We ran PET-OMat-S (machine-learned potential) on Hf₃Zn₂CoGa₃ intermetallic [P6̄] and found that its volume of the conventional unit cell is 149.7 Å³ and its number of atoms in the cell is 9.
When AgCoP₂Se₆ [P3̄1c] is calculated with r²SCAN+rVV10, the unit cell volume (Z = 2) is 452.8 Å³.
We ran rigid-ion Morse (force field) on rutile germania [P4₂/mnm] and found that its volume of the conventional unit cell (Z = 2) is 56.43 Å³.
When Zr3RhCu2Al3 [P-62m] is calculated with LDA, the unit cell volume is 144.2 Å³ and the number of formula units Z is 1.
We ran MS0 on MgLaCo2Sb2 [P-3m1] and found that its cell volume V (6 atoms) is 117.1 Å³.
When Ni₃Co₂ intermetallic [Cmmm] is calculated with r2SCAN, the cell volume is 107.9 Å³ and the number of formula units Z is 2.
We ran r2SCAN on SmMoFe₁₁ intermetallic [Imm2] and found that its cell volume V (26 atoms) is 352.0 Å³.
We ran r²SCAN+D3(BJ) on the aluminum titanium oxide Al₂Ti₄O₁₁ [P1̄] and found that its cell volume V (Z = 1) is 227.1 Å³.
We ran CHGNet 0.3.0 (machine-learned potential) on GaN (gallium nitride) and found that its unit cell volume is 46.69 Å³ and its number of formula units Z is 2.
We ran PBEsol on Sc2CdC [P4/nmm] and found that its cell volume (Z = 2) is 135.8 Å³ and its volume per atom is 16.97 Å³.
We ran HSE06 on MgIr₂Sn₂ intermetallic [P3̄m1] and found that its unit-cell volume (5 atoms) is 93.12 Å³.
When AlO₇ScSi₂ [C2] is calculated with PBE, the volume of the unit cell (22 atoms) is 236.4 Å³.
When C28H18N6 [P-1] is calculated with r²SCAN+D3(BJ), the cell volume is 497.8 Å³, the number of atoms in the cell is 52 and the volume per atom is 9.572 Å³.
When GeO₃Ti [P4mm] is calculated with PBE, the volume of the unit cell (5 atoms) is 66.33 Å³.
We ran GAM on Al₂B₂P₃Sb [Cm] and found that its cell volume V is 278.9 Å³, its number of formula units Z is 2 and its volume per atom is 17.43 Å³.
When CsRbPb2Br6 [P4/mmm] is calculated with PBEsol, the unit cell volume is 402.3 Å³ and the number of atoms in the cell is 10.
When N₃I (iodine azide) [P2₁/m] is calculated with r2SCAN, the unit cell volume is 186.1 Å³ and the number of atoms in the cell is 8.
We ran LAK on Pb₂SeTe₃Zn₂ [P4̄m2] and found that its volume of the unit cell (8 atoms) is 291.9 Å³ and its volume per atom is 36.48 Å³.
When AlB₅N₄P₂ [P3m1] is calculated with PBE+D3(BJ), the unit-cell volume is 126.5 Å³, the number of formula units Z is 1 and the volume per atom is 10.54 Å³.
When Re2N [P63/mmc] is calculated with PBE, the cell volume is 69.59 Å³, the number of formula units Z is 2 and the volume per atom is 11.60 Å³.
We ran r²SCAN+rVV10 on the potassium manganese niobium telluride K₄MnNb₂Te₈ [P1̄] and found that its volume of the unit cell (30 atoms) is 1135 Å³.
When the nickel platinum sulfide NiPtS₂ [Pmmm] is calculated with r²SCAN+rVV10, the unit cell volume (4 atoms) is 67.64 Å³.
When the molybdenum niobium nitride MoNbN₂ [I4₁/amd] is calculated with MACE-MPA-0 (machine-learned potential), the unit cell volume (Z = 4) is 172.3 Å³.
When C₂Cs₂O₆Sr [R3̄m] is calculated with HSE06, the unit cell volume (hexagonal axes, Z = 3) is 600.9 Å³.